NiIr (space group C2/m) by r2SCAN + spin-orbit coupling -> E_MCA 0.45 meV per magnetic atom
Y-Mn-Ni-Ga compound Y2MnNi3Ga4 (space group P-4m2) by r2SCAN + spin-orbit coupling -> E_MCA 0.054 meV per magnetic atom
Ni-Pd-Pt compound Ni3Pd2Pt3 (space group Pmmm) by r2SCAN + spin-orbit coupling -> E_MCA 0.47 meV per magnetic atom, magnetocrystalline anisotropy field μ₀H_A 11 T, magnetic hardness parameter κ 3.53, theoretical (BH)_max 42 kJ/m³, spin-only saturation magnetization μ₀M_s 0.46 T
Mn-Co-Ru compound Mn4CoRu3 (space group P4/mmm) by r2SCAN + spin-orbit coupling -> E_MCA 0.028 meV per magnetic atom, magnetic hardness parameter κ 0.34, theoretical (BH)_max 329 kJ/m³, spin-only saturation magnetization μ₀M_s 1.52 T